Calculated properties

Task: estimate the a learned potential, quasi-harmonic to first order, on a structure that the potential relaxed and DFT didn't result for Co4GdB4 in #137.
Answer: αc (300 K, MLIP) 6.5 ×10⁻⁶ K⁻¹

Q: What does a learned potential, quasi-harmonic to first order, on a structure that the potential relaxed and DFT didn't give for NdEuAlO4 in I4mm?
A: The αc (300 K, MLIP) is 12.4 ×10⁻⁶ K⁻¹.

Q: What does a learned potential, quasi-harmonic to first order, on a structure that the potential relaxed and DFT didn't give for Pd6Ca5Ge6 in #229?
A: The αc (300 K, MLIP) is 13.1 ×10⁻⁶ K⁻¹.

Task: estimate the a learned potential, quasi-harmonic to first order, on a structure that the potential relaxed and DFT didn't result for SnNi2Tb in #194.
Answer: αc (300 K, MLIP) 15.0 ×10⁻⁶ K⁻¹

Task: estimate the a learned potential, quasi-harmonic to first order, on a structure that the potential relaxed and DFT didn't result for Ga4Ni5Nb in #194.
Answer: αc (300 K, MLIP) 14.0 ×10⁻⁶ K⁻¹

Task: estimate the a learned potential, quasi-harmonic to first order, on a structure that the potential relaxed and DFT didn't result for Bi3CuZr5 in #193.
Answer: αc (300 K, MLIP) 11.3 ×10⁻⁶ K⁻¹

Task: estimate the PET-OMAD, quasi-harmonic to first order, on a structure that the potential relaxed and DFT didn't result for Al3Nb5B in #193.
Answer: αc (300 K, MLIP) 8.1 ×10⁻⁶ K⁻¹

Q: What does a learned potential, quasi-harmonic to first order, on a structure that the potential relaxed and DFT didn't give for Ho2TcIn in Fm-3m?
A: The αc (300 K, MLIP) is 10.0 ×10⁻⁶ K⁻¹.

Q: What does a learned potential, quasi-harmonic to first order, on a structure that the potential relaxed and DFT didn't give for Tb3Rh2Pd2In in P4/mmm?
A: The αc (300 K, MLIP) is 12.3 ×10⁻⁶ K⁻¹.

Task: estimate the a learned potential, quasi-harmonic to first order, on a structure that the potential relaxed and DFT didn't result for Ho2MgZrAs4 in P4/mmm.
Answer: αc (300 K, MLIP) 10.3 ×10⁻⁶ K⁻¹

Task: estimate the a learned potential, quasi-harmonic to first order, on a structure that the potential relaxed and DFT didn't result for BaPd4Sb12 in Im-3.
Answer: αc (300 K, MLIP) 10.0 ×10⁻⁶ K⁻¹